According to DFT (PBEsol), SrYSi4 [I-4m2] has a unit cell volume of 245.5 Å³, a number of atoms in the cell of 12 and a volume per atom of 20.46 Å³.
At the r2SCAN meta-GGA level, Au shows a unit cell volume of 70.14 Å³ and a number of atoms in the cell of 4.
At the CHGNet 0.3.0 (machine-learned potential) level, PdCo2Si6 [P-3m1] shows a volume of the unit cell (Z = 1) of 124.1 Å³.
At the r²SCAN+D3(BJ) level, TaSSe [R3m] (remark: doubtful) shows a cell volume (hexagonal axes) of 186.8 Å³, a number of atoms in the cell of 9 and a volume per atom of 20.75 Å³.
At the rVV10 level, Sr3Bi2S4Te2 [R-3m] shows a unit cell volume (hexagonal axes, Z = 3) of 994.5 Å³.
At the optPBE-vdW level, In2Ga2TeSe2S [Cm] shows a unit cell volume of 473.1 Å³ and a number of formula units Z of 2.
At the DFT (PBEsol) level, TlInHfZrO6 [Cm] shows a unit cell volume (20 atoms) of 393.7 Å³ and a volume per atom of 19.68 Å³.
At the DFT (PBEsol) level, B2 MnPd [Pm-3m] (remark: not the ground state) shows a conventional cell volume (2 atoms) of 28.91 Å³ and a volume per atom of 14.45 Å³.
According to DFT (PBEsol), LaGdGa2Al6 [Amm2] has a unit cell volume of 394.7 Å³ and a number of atoms in the cell of 20.
At the r²SCAN+rVV10 level, BaZrN2 [P4/nmm] shows a conventional cell volume of 144.6 Å³ and a number of formula units Z of 2.
According to r2SCAN meta-GGA, Be3Zn3S4Te2 [P3m1] has a volume of the unit cell of 236.4 Å³ and a number of atoms in the cell of 12.
At the r²SCANh level, Li7Ti12NbO30 [R3] shows a cell volume V (hexagonal axes) of 1550 Å³ and a number of formula units Z of 3.
According to DFT-LDA, Mo3Ag [Immm] has a unit cell volume (Z = 2) of 122.9 Å³.
According to r2SCAN meta-GGA, IrRhAl2 [P4/mmm] has a cell volume V (Z = 1) of 53.23 Å³.
According to r2SCAN meta-GGA, Zn2Al2O5 [Pmc21] has a volume of the conventional unit cell of 362.5 Å³ and a number of formula units Z of 4.
According to r2SCAN meta-GGA, Ba3Rh2Hg2 [C2/m] has a unit cell volume (Z = 2) of 448.3 Å³.
At the r2SCAN meta-GGA level, Ti2Mo3CrC6 [P-6m2] shows a unit cell volume of 118.1 Å³ and a number of formula units Z of 1.
At the r2SCAN meta-GGA level, Sc2WC2 [C2/c] shows a volume of the unit cell (Z = 4) of 279.8 Å³.
At the r2SCAN meta-GGA level, La3Y3FeSb2 [P-62m] shows a cell volume V of 273.6 Å³ and a number of formula units Z of 1.
At the PET-MAD-S 1.6 (machine-learned potential) level, SnWS5 [I4mm] shows a unit cell volume of 428.4 Å³ and a number of atoms in the cell of 14.
According to HSE06 hybrid DFT, Ti2AuZn [I4/mmm] has a unit cell volume (8 atoms) of 128.3 Å³ and a volume per atom of 16.03 Å³.
According to WC, CoTc [P4/mmm] has a unit cell volume of 24.00 Å³ and a number of atoms in the cell of 2.
According to r2SCAN meta-GGA, Nb2VN5 [Cmcm] has a unit-cell volume of 386.2 Å³ and a number of formula units Z of 4.
According to PET-MAD-S 1.6+D3(BJ) (machine-learned potential), Ga2Te5 [I4/m] has a unit cell volume (14 atoms) of 435.2 Å³ and a volume per atom of 31.09 Å³.